First-principles data

At the PBEsol level, A15 iron shows a current-weighted average electron MFP ⟨ℓ⟩ at 300 K of 6.6 nm and a current polarization (j_maj − j_min)/(j_maj + j_min) of -17 %.